Calculated properties

DFT (r2SCAN) predicts that YbCd2 (space group P63/mmc) has an isochoric heat capacity (50 K) of 47.7 J/(mol K), an isochoric heat capacity (100 K) of 65.7 J/(mol K), an isochoric heat capacity (200 K) of 72.3 J/(mol K), an isochoric heat capacity (298 K) of 73.8 J/(mol K), an isochoric heat capacity (600 K) of 74.4 J/(mol K) and an isochoric heat capacity (1000 K) of 74.7 J/(mol K).
DFT (r2SCAN) predicts that MnGaCr4S8 (space group F-43m) has an isochoric heat capacity (50 K) of 48 J/(mol K), an isochoric heat capacity (100 K) of 153 J/(mol K), an isochoric heat capacity (200 K) of 270 J/(mol K), an isochoric heat capacity (298 K) of 309 J/(mol K), an isochoric heat capacity (600 K) of 339 J/(mol K) and an isochoric heat capacity (1000 K) of 346 J/(mol K).
DFT (r2SCAN) gives Y2(CN2)3 (space group R-3c) an isochoric heat capacity (50 K) of 33 J/(mol K), an isochoric heat capacity (100 K) of 85 J/(mol K), an isochoric heat capacity (200 K) of 147 J/(mol K), an isochoric heat capacity (298 K) of 179 J/(mol K), an isochoric heat capacity (600 K) of 226 J/(mol K) and an isochoric heat capacity (1000 K) of 250 J/(mol K).
DFT (r2SCAN) predicts that orthorhombic calcium metatantalate (CaTa2O6) (space group Pnma) has an isochoric heat capacity (50 K) of 23.4 J/(mol K), an isochoric heat capacity (100 K) of 68.4 J/(mol K), an isochoric heat capacity (200 K) of 135.0 J/(mol K), an isochoric heat capacity (298 K) of 170.1 J/(mol K), an isochoric heat capacity (600 K) of 207.0 J/(mol K) and an isochoric heat capacity (1000 K) of 217.8 J/(mol K).
DFT (r2SCAN) gives GeSi (space group C2/m) an isochoric heat capacity (50 K) of 9.0 J/(mol K), an isochoric heat capacity (100 K) of 21.2 J/(mol K), an isochoric heat capacity (200 K) of 36.4 J/(mol K), an isochoric heat capacity (298 K) of 42.8 J/(mol K), an isochoric heat capacity (600 K) of 48.0 J/(mol K) and an isochoric heat capacity (1000 K) of 49.2 J/(mol K).
DFT (r2SCAN) predicts that wurtz-stannite Cu₂MgSe₄Si has an isochoric heat capacity (50 K) of 63.2 J/(mol K), an isochoric heat capacity (100 K) of 121.6 J/(mol K), an isochoric heat capacity (200 K) of 168.8 J/(mol K), an isochoric heat capacity (298 K) of 184.0 J/(mol K), an isochoric heat capacity (600 K) of 195.2 J/(mol K) and an isochoric heat capacity (1000 K) of 198.4 J/(mol K).
r²SCAN+rVV10 predicts that trigonal HgMgTe₂ (space group P3m1) has an isochoric heat capacity (50 K) of 49.6 J/(mol K), an isochoric heat capacity (100 K) of 75.2 J/(mol K), an isochoric heat capacity (200 K) of 91.6 J/(mol K), an isochoric heat capacity (298 K) of 96.0 J/(mol K), an isochoric heat capacity (600 K) of 98.8 J/(mol K) and an isochoric heat capacity (1000 K) of 99.6 J/(mol K).
DFT (r2SCAN) predicts that hexagonal GaNTi₂ (space group P6₃/mmc) has an isochoric heat capacity (50 K) of 11.2 J/(mol K), an isochoric heat capacity (100 K) of 35.2 J/(mol K), an isochoric heat capacity (200 K) of 66.0 J/(mol K), an isochoric heat capacity (298 K) of 80.4 J/(mol K), an isochoric heat capacity (600 K) of 94.0 J/(mol K) and an isochoric heat capacity (1000 K) of 97.6 J/(mol K).
DFT (r2SCAN) predicts that Mn3Pd5 (space group Cmmm) has an isochoric heat capacity (50 K) of 60.0 J/(mol K), an isochoric heat capacity (100 K) of 136.0 J/(mol K), an isochoric heat capacity (200 K) of 180.0 J/(mol K), an isochoric heat capacity (298 K) of 190.4 J/(mol K), an isochoric heat capacity (600 K) of 196.8 J/(mol K) and an isochoric heat capacity (1000 K) of 198.4 J/(mol K).
DFT (r2SCAN) predicts that epsilon-dititanium nitride (Ti2N) has an isochoric heat capacity (50 K) of 3.9 J/(mol K), an isochoric heat capacity (100 K) of 20.1 J/(mol K), an isochoric heat capacity (200 K) of 45.0 J/(mol K), an isochoric heat capacity (298 K) of 57.6 J/(mol K), an isochoric heat capacity (600 K) of 69.6 J/(mol K) and an isochoric heat capacity (1000 K) of 72.9 J/(mol K).
DFT (r2SCAN) predicts that rhombohedral BiGaO₃ (space group R3c) has an isochoric heat capacity (50 K) of 21.0 J/(mol K), an isochoric heat capacity (100 K) of 46.5 J/(mol K), an isochoric heat capacity (200 K) of 83.5 J/(mol K), an isochoric heat capacity (298 K) of 101.0 J/(mol K), an isochoric heat capacity (600 K) of 118.0 J/(mol K) and an isochoric heat capacity (1000 K) of 122.0 J/(mol K).
DFT (r2SCAN) gives cubic C₁₈Mn₁₃Y₁₀ (space group I4̄3m) an isochoric heat capacity (50 K) of 94 J/(mol K), an isochoric heat capacity (100 K) of 324 J/(mol K), an isochoric heat capacity (200 K) of 627 J/(mol K), an isochoric heat capacity (298 K) of 779 J/(mol K), an isochoric heat capacity (600 K) of 943 J/(mol K) and an isochoric heat capacity (1000 K) of 992 J/(mol K).
r²SCAN+rVV10 gives rhombohedral AgInSeTe (space group R3m) an isochoric heat capacity (50 K) of 50.8 J/(mol K), an isochoric heat capacity (100 K) of 79.6 J/(mol K), an isochoric heat capacity (200 K) of 94.0 J/(mol K), an isochoric heat capacity (298 K) of 97.2 J/(mol K), an isochoric heat capacity (600 K) of 99.2 J/(mol K) and an isochoric heat capacity (1000 K) of 99.6 J/(mol K).
DFT (r2SCAN) gives scheelite-type rubidium periodate (RbIO4) an isochoric heat capacity (50 K) of 45.0 J/(mol K), an isochoric heat capacity (100 K) of 75.0 J/(mol K), an isochoric heat capacity (200 K) of 103.2 J/(mol K), an isochoric heat capacity (298 K) of 118.2 J/(mol K), an isochoric heat capacity (600 K) of 138.0 J/(mol K) and an isochoric heat capacity (1000 K) of 145.2 J/(mol K).
DFT (r2SCAN) gives Sr5Cr2N6 (space group C2/c) an isochoric heat capacity (50 K) of 62 J/(mol K), an isochoric heat capacity (100 K) of 138 J/(mol K), an isochoric heat capacity (200 K) of 224 J/(mol K), an isochoric heat capacity (298 K) of 265 J/(mol K), an isochoric heat capacity (600 K) of 307 J/(mol K) and an isochoric heat capacity (1000 K) of 317 J/(mol K).
DFT (r2SCAN) gives orthorhombic SSe₂Y₂ (space group Cmcm) an isochoric heat capacity (50 K) of 40.5 J/(mol K), an isochoric heat capacity (100 K) of 83.0 J/(mol K), an isochoric heat capacity (200 K) of 110.5 J/(mol K), an isochoric heat capacity (298 K) of 118.0 J/(mol K), an isochoric heat capacity (600 K) of 123.0 J/(mol K) and an isochoric heat capacity (1000 K) of 124.0 J/(mol K).
DFT (r2SCAN) predicts that monoclinic Cu₃F₇Na (space group C2/c) has an isochoric heat capacity (50 K) of 53 J/(mol K), an isochoric heat capacity (100 K) of 125 J/(mol K), an isochoric heat capacity (200 K) of 204 J/(mol K), an isochoric heat capacity (298 K) of 235 J/(mol K), an isochoric heat capacity (600 K) of 263 J/(mol K) and an isochoric heat capacity (1000 K) of 271 J/(mol K).
r²SCAN+rVV10 predicts that monoclinic Se₄V (space group C2/c) has an isochoric heat capacity (50 K) of 42.0 J/(mol K), an isochoric heat capacity (100 K) of 78.5 J/(mol K), an isochoric heat capacity (200 K) of 107.5 J/(mol K), an isochoric heat capacity (298 K) of 116.0 J/(mol K), an isochoric heat capacity (600 K) of 122.5 J/(mol K) and an isochoric heat capacity (1000 K) of 124.0 J/(mol K).
r²SCAN+U gives double perovskite Ca₂NiO₆W an isochoric heat capacity (50 K) of 25 J/(mol K), an isochoric heat capacity (100 K) of 79 J/(mol K), an isochoric heat capacity (200 K) of 156 J/(mol K), an isochoric heat capacity (298 K) of 194 J/(mol K), an isochoric heat capacity (600 K) of 232 J/(mol K) and an isochoric heat capacity (1000 K) of 243 J/(mol K).
DFT (r2SCAN) gives Ag2TiSnS4 (space group Pmn21) an isochoric heat capacity (50 K) of 80.0 J/(mol K), an isochoric heat capacity (100 K) of 128.8 J/(mol K), an isochoric heat capacity (200 K) of 170.4 J/(mol K), an isochoric heat capacity (298 K) of 184.8 J/(mol K), an isochoric heat capacity (600 K) of 195.2 J/(mol K) and an isochoric heat capacity (1000 K) of 198.4 J/(mol K).
DFT (r2SCAN) gives monoclinic CuF₆Pt (space group Cc) an isochoric heat capacity (50 K) of 31.2 J/(mol K), an isochoric heat capacity (100 K) of 78.4 J/(mol K), an isochoric heat capacity (200 K) of 136.0 J/(mol K), an isochoric heat capacity (298 K) of 163.2 J/(mol K), an isochoric heat capacity (600 K) of 188.8 J/(mol K) and an isochoric heat capacity (1000 K) of 195.2 J/(mol K).
DFT (r2SCAN) predicts that triclinic MgMoO₄·H₂O (space group P1̄) has an isochoric heat capacity (50 K) of 23.4 J/(mol K), an isochoric heat capacity (100 K) of 63.0 J/(mol K), an isochoric heat capacity (200 K) of 117.9 J/(mol K), an isochoric heat capacity (298 K) of 146.7 J/(mol K), an isochoric heat capacity (600 K) of 183.6 J/(mol K) and an isochoric heat capacity (1000 K) of 199.8 J/(mol K).
r²SCAN+U gives triclinic F₆MnMo (space group P1̄) an isochoric heat capacity (50 K) of 39.2 J/(mol K), an isochoric heat capacity (100 K) of 89.6 J/(mol K), an isochoric heat capacity (200 K) of 143.2 J/(mol K), an isochoric heat capacity (298 K) of 168.0 J/(mol K), an isochoric heat capacity (600 K) of 190.4 J/(mol K) and an isochoric heat capacity (1000 K) of 196.0 J/(mol K).
DFT (r2SCAN) gives RbY2CuS4 (space group Cmcm) an isochoric heat capacity (50 K) of 56.0 J/(mol K), an isochoric heat capacity (100 K) of 120.8 J/(mol K), an isochoric heat capacity (200 K) of 171.2 J/(mol K), an isochoric heat capacity (298 K) of 185.6 J/(mol K), an isochoric heat capacity (600 K) of 196.0 J/(mol K) and an isochoric heat capacity (1000 K) of 198.4 J/(mol K).